Calculations on trigonal intermetallic WTaAl10 (#149) with HSE06 (remark: without LO-TO splitting) yield a highest zone-center phonon of 404 cm⁻¹.
With PET-OMat-S (machine-learned potential), we obtain for Nb3ZrBi2P2 (P3m1) (remark: without LO-TO splitting) a highest zone-center phonon of 402 cm⁻¹.